First-principles data

We ran r2SCAN on Au$_{5}$Ag (space group Cm) and found that its density of states at the Fermi level with spin-orbit coupling is 0.30 per eV per atom.
We ran HSE06 with spin–orbit coupling on TaZrBa$_{2}$S$_{6}$ (space group P2$_{1}$/c) and found that its lowest principal conductivity over scattering time at 300 K without doping is 210 ×10¹⁸ per Ω m s, its lowest principal conductivity over scattering time at 600 K without doping is 210 ×10¹⁸ per Ω m s and its lowest principal conductivity over scattering time at 900 K without doping is 210 ×10¹⁸ per Ω m s.
We ran HSEsol on the (100) surface of NiTiSrAs$_{2}$ (space group I$\bar{4}$m2) (3.9 Å thick film) (remark: doubtful: it includes the strain energy of another functional's geometry) and found that its surface formation energy is 1.07 J/m².
We ran r²SCAN+rVV10 on CdAgK$_{2}$Br$_{6}$ (space group P2$_{1}$/c) and found that its convex hull distance ΔE$_{hull}$ is 47 meV per atom, its atomization energy per atom is 2.71 eV/atom and its ρ is 4.30 g/cm3.
When IrCoTi$_{2}$Y (space group I4mm) is calculated with r2SCAN (remark: metallic, and in good metals electrons carry most of the heat), the bulk modulus divided by modulus of rigidity is 3.36, the longitudinal speed of sound is 4.94 km/s, the transverse sound velocity is 2.28 km/s, the v$_{m}$ is 2.57 km/s, the T$_{Debye}$ is 292 K and the κ$_{min}$ is 0.77 W/(m K).
We ran r2SCAN on Zn$_{3}$ScP$_{3}$ (space group P6$_{3}$/mmc) and found that its strongest infrared line wavenumber is 241 1/cm, its intensity of the strongest IR band is 3257 km/mol, its total infrared absorption intensity is 5461 km/mol and its highest polar LO phonon frequency is 398 1/cm.
We ran HSE06 on AuAg (space group I4$_{1}$/amd) and found that its calculated VBM–CBM gap is 0.00 eV.
When NaScNb(PO4)3 (space group R3c) is calculated with r2SCAN, the atomic volume is 13.6 Å³ per atom.
When the TiO(20$\bar{1}$) [C2/m]/NaRhO$_{2}$(10$\bar{1}$4) [R$\bar{3}$m] interface is calculated with r²SCAN+rVV10 (remark: this method failed a lab check: work of separation), the work of separation W$_{sep}$ is 2.64 J/m².
We ran HSE06 on the (110) surface of CrCs$_{4}$Te$_{4}$ (space group I$\bar{4}$2m) (15.9 Å thick film) (remark: doubtful: the step to a band edge, which was taken from another method's bands, may not hold here) and found that its VBM depth below vacuum is 4.05 eV.
We ran r²SCAN+rVV10 on ThP$_{2}$S$_{6}$ (space group P4$_{2}$/m) and found that its averaged Th self-IFC is 181 N/m, its averaged P self-IFC is 386 N/m and its averaged S self-IFC is 156 N/m.
When FeTaAs (space group Pnma) is calculated with r2SCAN, the Drude plasma frequency is 1.52 eV, the root mean square (RMS) electron velocity on the Fermi surface is 1.50 ×10⁵ m/s, the ρ$_{0λ}$ product is 34.4 ×10⁻¹⁶ Ω m², the smallest principal plasma frequency is 1.41 eV, the maximum plasma energy ħω_p is 1.66 eV and the ρ × λ (best axis) is 30.1 ×10⁻¹⁶ Ω m².
When MgCa$_{2}$P$_{2}$ (space group Cmc2$_{1}$) is calculated with r2SCAN, the powder d$_{eff}$ is 5.43 pm/V, the maximum SHG coefficient d for parallel pump and harmonic polarizations is 9.71 pm/V and the Miller coefficient is 0.024 pm/V.
We ran HSE06 on Pa$_{2}$O$_{5}$H$_{2}$ (space group Cmmm) and found that its calculated VBM–CBM gap is 4.33 eV.
When valence-band holes in BiMgBaF (space group P4/nmm) is calculated with HSE06 with spin–orbit coupling, the maximum PF/τ at 300 K is 5.5 ×10¹⁰ W/(m K² s), the maximum PF/τ at 600 K is 16 ×10¹⁰ W/(m K² s) and the maximum PF/τ at 900 K is 28 ×10¹⁰ W/(m K² s).
When PtScP (space group Pnma) is calculated with r2SCAN (remark: may be too low, without LO-TO splitting), the largest phonon frequency in the Brillouin zone is 383 1/cm.
We ran r2SCAN on Bi$_{2}$ZrCs$_{2}$ (space group Ibam) and found that its atomic volume is 50.1 Å³ per atom.
When VAlKF$_{6}$ (space group Imma) is calculated with r²SCAN+U, the ΔE$_{f}$ is -3.44 eV/atom.
When GeAsTe3 (space group P21/m) (at 300 K) is calculated with r²SCAN+rVV10, the 3rd-order/2nd-order force ratio in percent for thermal displacements with classical statistics is 24, the four-phonon scattering as a percentage of all scattering of heat-carrying phonons is 11 and the off-diagonal contribution to lattice thermal conductivity in percent is 25.
We ran SevenNet-0 (machine-learned potential) on RbBrF$_{2}$ (space group P6$_{3}$/mmc) ((0001)-plane biaxial strain: +1%) and found that its wavenumber of the lowest-lying optical phonon at the Brillouin zone centre (negative if imaginary) is 15.23 1/cm.
When PtMg$_{3}$Ba (space group Pm$\bar{3}$m) is calculated with r2SCAN, the atomic volume is 27.3 Å³ per atom.
When In$_{3}$CuCa$_{6}$ (space group P2$_{1}$/m) is calculated with r2SCAN, the per-atom electron population of the occupied Cu(3d) states is 9.9, the barycentre of the filled part of the Cu 3d band referenced to the Fermi energy is -2.71 eV, the per-atom electron population of the occupied In(5s) states is 1.5, the barycentre of the filled part of the In 5s band referenced to the Fermi energy is -5.25 eV, the per-atom electron population of the occupied In(5p) states is 3.2 and the barycentre of the filled part of the In 5p band referenced to the Fermi energy is -1.42 eV.
We ran SCAN+rVV10 on an In$_{Ta}$ center in NbTaBa$_{2}$O$_{6}$ (space group Fm$\bar{3}$m) (1 in every 4 substituted) (remark: doubtful: it includes the strain energy of another functional's geometry) and found that its energy of substitution is 2.81 eV.
We ran r2SCAN on Mg$_{2}$AsN$_{3}$ (space group Cmc2$_{1}$) and found that its band-gap shift per unit pressure is 52.6 meV/GPa, its calculated bandgap volume deformation potential α$_{V}$ is -7.36 eV, its calculated V(∂E$_{g}$^dir/∂V) is -6.47 eV and its bulk modulus (K) is 140 GPa.
When TiGeTe$_{6}$ (space group C2/m) is calculated with r²SCAN with spin–orbit coupling (remark: The undoped crystal's own electrons and holes change the coefficient by 10 μV/K or more up to 10¹⁹ per cm³ at 600 K and up to 10²⁰ at 900 K, and the second set's often at heavier doping and lower temperature too. Those values, of which some even have their sign reversed, hang on the gap, and on giving electrons and holes the same relaxation time. r2SCAN usually makes a gap too narrow. HSE06 gives these bands a gap of 0.48 eV), the intrinsic S(300 K) along the σ$_{max}$ axis is 42 μV/K, the intrinsic S(600 K) along the σ$_{max}$ axis is 29 μV/K, the intrinsic S(900 K) along the σ$_{max}$ axis is -30 μV/K, the Seebeck coefficient S of the undoped material at 300 K along the axis of second-highest conductivity is -211 μV/K, the Seebeck coefficient S of the undoped material at 600 K along the axis of second-highest conductivity is -88 μV/K and the Seebeck coefficient S of the undoped material at 900 K along the axis of second-highest conductivity is 29 μV/K.
We ran r2SCAN on SnMg$_{5}$Sc$_{6}$ (space group Cmmm) and found that its ΔE$_{f}$ is -0.18 eV/atom.
When the Pd$_{3}$Sn(100) [Pm$\bar{3}$m]/Cu$_{3}$NbS$_{4}$(100) [P$\bar{4}$3m] interface is calculated with r²SCAN+rVV10 (remark: this method failed a lab check: work of separation), the work of separation W$_{sep}$ is 1.58 J/m².
When Pt3Au (space group Pm-3m) is calculated with LDA (remark: doubtful: it includes the strain energy of another functional's geometry), the ΔE$_{f}$ is 0.09 eV/atom.
When GaMoTiC (space group P6$_{3}$mc) is calculated with r2SCAN, the bulk elastic modulus is 183 GPa.
When Al$_{2}$GaP$_{3}$ (space group Cc) is calculated with Boltzmann equation in r²SCAN+rVV10, the r2SCAN+rVV10 anisotropy ratio (max/min) of the lattice thermal conductivity at 300 K is 1.14, the smallest principal value of the lattice thermal conductivity tensor at 300 K from r²SCAN with van der Waals interactions is 35.3 W/(m K), the mean relative phonon linewidth at 300 K (dispersion-corrected r2SCAN) is 0.4 % and the orientation-averaged phonon thermal conductivity at 300 K from r²SCAN Boltzmann transport calculations is 37.91 W/(m K).
We ran r2SCAN on Ga$_{4}$Au$_{5}$Pd (space group C2/m) and found that its orbital-resolved DOS at E$_{F}$ for Pd 4d (eV⁻¹ per Pd atom) is 0.27, its orbital-resolved DOS at E$_{F}$ for Au 5d (eV⁻¹ per Au atom) is 0.11, its orbital-resolved DOS at E$_{F}$ for Ga 4s (eV⁻¹ per Ga atom) is 0.11 and its orbital-resolved DOS at E$_{F}$ for Ga 4p (eV⁻¹ per Ga atom) is 0.42.
We ran r2SCAN on Ag$_{7}$Cu$_{2}$Co$_{5}$ (space group P4/mmm) and found that its near-Fermi-level density of states (DOS, window half-width ≈ 0.4 eV) is 0.491 states/eV per atom, its spin polarization around the Fermi energy is -53.18 % and its highest spin moment of any atom is 2.033 μ_B.